Cr4Nb2C3 (P4/mmm, No. 123), spin polarisation off by r2SCAN -> formation energy -0.04 eV per atom
In2BiLaSe4 (P2/m, No. 10) by HSE06 -> calculated band gap 0.26 eV